formula  symmetry  measured  functional  remark  result
rhombohedral LiAg₃TiSeS₃  R3m, no. 160  -  r²SCAN  -  crystal density 4.304 g/cc; average nearest-neighbor distance 2.453 Å; cell parameter a 8.434 Å; unit-cell parameter c 10.40 Å; mean bond length at the Se site for 5-fold coordination 2.647 Å; mean bond length at the S site for 5-fold coordination 2.521 Å
Zr₀.₇₃Al₀.₂₇ glass  -  -  r²SCAN  a learned potential made the glass  mass per unit volume 5.734 g/cc; mean coordination 12.1; average bond distance 3.117 Å; formation energy per atom (E_form) -0.164 eV atom⁻¹
tetragonal Cu₄SiAsSe₄  I4̄, no. 82  -  r²SCAN  -  crystal density 5.50 g/cc; energy above the convex hull of competing phases 87 meV/atom; cohesion energy 3.53 eV atom⁻¹; electronic density of states at the Fermi level N(E_F) 0.59 per eV per atom
rhombohedral NaV₃(SO₄)₂(OH)₆  R3̄m, no. 166  -  r2SCAN+U  -  crystal density 3.03 g/cc; energy above the convex hull of competing phases -22 meV/atom
orthorhombic Al₂Ir  Pmmm, no. 47  -  r²SCAN  -  crystal density 9.629 g/cc; average Ir-site bond length (12 nearest neighbors) 2.720 Å
zinc blende aluminium phosphide  -  density 2.4 g/cm³ (cubic, 300 K), cohesive energy 4.26 eV per atom (bulk 3D crystal)  r²SCAN  -  crystal density 2.34 g/cc; energy above the convex hull of competing phases -587 meV/atom; cohesion energy 4.23 eV atom⁻¹
hexagonal ferrous sulfide  P6₃/mmc, no. 194  FeS (phase not stated): density 4.84 g/cm³ (293 K)  GGA-PBEsol  -  crystal density 6.244 g/cc; average nearest-neighbor distance 2.272 Å; cell parameter a 3.283 Å; unit-cell parameter c 5.008 Å; average Fe-site bond length (6 nearest neighbors) 2.272 Å
triclinic V₂Cr₁₃  P1̄, no. 2  -  r²SCAN  -  crystal density 6.65 g/cc
tetragonal La₂Ru  P4₂/mnm, no. 136  -  r²SCAN  -  crystal density 6.54 g/cc; cohesion energy 5.00 eV atom⁻¹; electronic density of states at the Fermi level N(E_F) 0.392 per eV per atom
LiPaO3  Cmcm  -  r2SCAN+rVV10  -  crystal density 8.37 g/cc; energy above the convex hull of competing phases -39 meV/atom; cohesion energy 6.86 eV atom⁻¹
amorphous Se₀.₇₇S₀.₁₃P₀.₁  -  -  r2SCAN+rVV10  a learned potential made the glass  mass per unit volume 3.709 g/cc; Young's modulus (Y) 11.790 GPa; mean coordination 2.100; average bond distance 2.300 Å; formation energy per atom (E_form) 0.065 eV atom⁻¹
Be2SiS4  I-4  -  r2SCAN+rVV10  -  crystal density 2.47 g/cc; energy above the convex hull of competing phases 44 meV/atom; cohesion energy 4.54 eV atom⁻¹
cubic CoPTe  P2₁3, no. 198  -  r²SCAN  -  crystal density 7.293 g/cc; average nearest-neighbor distance 2.384 Å; cell parameter a 5.829 Å; average Te-site bond length (4 nearest neighbors) 2.519 Å
Sn3As3P  I213  -  r2SCAN+rVV10  -  crystal density 5.41 g/cc; energy above the convex hull of competing phases 39 meV/atom; cohesion energy 3.35 eV atom⁻¹
monoclinic Cd₄SnSTe₂Se₂  C2/m, no. 12  -  r²SCAN  -  crystal density 6.608 g/cc; average nearest-neighbor distance 2.818 Å; cell parameter a 13.08 Å; lattice constant b 5.880 Å; unit-cell parameter c 9.300 Å; lattice angle β of the conventional cell 134.6 degrees
tetragonal Zn₃SnSe₅  P4̄2₁m, no. 113  -  r2SCAN+rVV10  -  crystal density 5.33 g/cc; energy above the convex hull of competing phases 20 meV/atom; cohesion energy 3.13 eV atom⁻¹